Computed values

* CsPbAsO₄ (P2₁/m), Mo(As): r²SCAN with HSE06 band edges (remark: further charges may be stable) ZPL position for hole capture by a center of charge 0 3.72 eV, relaxation energy for hole capture in charge state 0 1.64 eV, average phonon energy for hole capture in charge state 0 55 meV, classical barrier height Eb for nonradiative h⁺ capture at q = 0 0.66 eV, Eem (radiative h⁺ capture, initial charge 0) 2.08 eV, spectral width of the emission at T = 300 K (h⁺ capture, initial q = 0) 0.80 eV
* Sc₅MnPd₄ (P4/mmm), ferromagnetic (100) planes stacked antiferromagnetically: DFT-HSE06 net magnetic moment μ 0.00 μB per atom
* PbCeCuS₄ (P2₁/m): DFT-r2SCAN formation energy per atom -1.12 eV/atom
* IrTe₆I₃ (R-3c): r²SCAN+rVV10 C11 29.2 GPa, C12 10.0 GPa, C13 12.9 GPa, C33 64.9 GPa, C44 11.4 GPa, C14 6.7 GPa
* Pd₂PtCu₅ (I4/mmm): DFT-r2SCAN NN Cu–Cu separation 2.56 Å, minimum Pd–Cu interatomic distance 2.56 Å, minimum Pt–Cu interatomic distance 2.56 Å
* Mg₄P₆N₁₂Te (I-43m): DFT-r2SCAN ρ 3.23 g/cm^3, decomposition energy ΔEd (compound minus competing phases) -91 meV/atom, cohesion energy 4.74 eV/atom
* C₂₀H₁₅NO (P-1): r²SCAN+rVV10 shifted to the HSE06 gap direct absorption edge (α = 1 μm⁻¹) 2.82 eV, calculated E_onset − Eg 0.00 eV, direct absorption edge (α = 10 μm⁻¹) 2.88 eV, direct optical absorption coefficient α at λ = 589 nm 0.00 per μm, limiting efficiency of a 0.5-micrometre-thick solar cell based on the direct absorption spectrum 6.5 %
* pyrochlore yttrium dititanate, (100) surface plane, top layer a half layer of Y₂Ti₂, then O, from the bulk band edges: DFT-HSE06 surface ionization potential 7.46 eV
* RbMg₄P₃ (P4/mmm): r²SCAN+D4 (remark: doubtful: it includes the strain energy of another functional's geometry) formation energy per atom -0.78 eV/atom
* NbSe5 (C2/m): DFT-r2SCAN median-to-maximum ratio of the plasma frequencies along the three principal axes 0.37, α_sol (flat surface) 54 %, daylight transmittance at a film thickness of 10 nm 37 %, plasmonic quality factor −ε1/ε2 at 633 nm 0.00, reflectance at 633 nm 43 %, polarization contrast in reflectance at 633 nm 39 points
* Zr₈In₄GaSn₃ (I4/mmm): DFT-r2SCAN mean atomic volume 21.7 Å³ per atom
* ordered AlSb₀.₅As₀.₅ (P-4m2), Sbᵢ: r²SCAN+rVV10 with HSE06 band edges number of unpaired electrons (q = +3) 0.00, number of unpaired electrons (q = +2) 1, number of unpaired electrons (q = +1) 0.00, number of unpaired electrons (q = 0) 1, number of unpaired electrons (q = -1) 0.00
* Mg₃Fe₂O₇ (Cmc2₁), temperature: 600 K: r²SCAN+U κph ∥ a 2.4 W/m·K, κL along b 2.5 W/m·K, lattice thermal conductivity along the c axis 2.3 W/m·K
* CuAlHfS4 (Imma), electrons: HSE06 with spin–orbit coupling maximum S²σ/τ at 300 K for abs(S) ≥ 100 μV/K 2.5 ×10¹⁰ W/(m K² s), maximum S²σ/τ at 600 K for abs(S) ≥ 100 μV/K 8.2 ×10¹⁰ W/(m K² s), maximum S²σ/τ at 900 K for abs(S) ≥ 100 μV/K 19 ×10¹⁰ W/(m K² s)
* EuU₄N₅ (R-3m): DFT-r2SCAN net magnetic moment μ 0.00 μB per atom
* Bi6MoO12 (R-3): r²SCANh mean atomic volume 15.4 Å³ per atom